r²SCAN+rVV10 predicts that AgFeSiO₄ (I-4, no. 82) has a unit-cell volume (Z = 2) of 192.8 Å³. r²SCAN+rVV10 predicts that BeGe₂P₂ (P-3m1, no. 164) has a cell volume (10 atoms) of 185.3 Å³. HSE06 hybrid DFT gives Ti₂Ir (I4/mcm, no. 140) a unit cell volume of 202.2 Å³ and a number of atoms in the cell of 12. r2SCAN meta-GGA gives ErRhB₄ (Pbam, no. 55) a unit cell volume of 240.2 Å³ and a number of formula units Z of 4. GGA-PBEsol gives Ta₃NbC₄ (C2/m, no. 12) a cell volume V of 175.5 Å³, a number of atoms in the cell of 16 and a volume per atom of 10.97 Å³. r2SCAN meta-GGA gives EuRhIn₂ (Cmcm, no. 63) a unit cell volume of 365.8 Å³ and a number of formula units Z of 4. r2SCAN meta-GGA predicts that Be₃₁InAsTe₃₁ (Cm, no. 8) has a volume of the unit cell of 2930 Å³ and a number of formula units Z of 2. r2SCAN meta-GGA predicts that Y₂NpS₃ (P-3m1, no. 164) has a unit cell volume (6 atoms) of 129.2 Å³. r2SCAN meta-GGA gives NpPt₂Ge₂ (Fmmm, no. 69) a volume of the conventional unit cell (Z = 4) of 381.4 Å³ and a volume per atom of 19.07 Å³. GGA-PBEsol gives Cs₃Bi (Fm-3m, no. 225) a unit cell volume (16 atoms) of 776.4 Å³. GGA-PBEsol gives Mg₂AgInSe₄ (Cm, no. 8) a unit cell volume of 426.3 Å³, a number of atoms in the cell of 16 and a volume per atom of 26.65 Å³. r2SCAN meta-GGA gives InVO4 (P-1) a unit cell volume (Z = 2) of 136.1 Å³.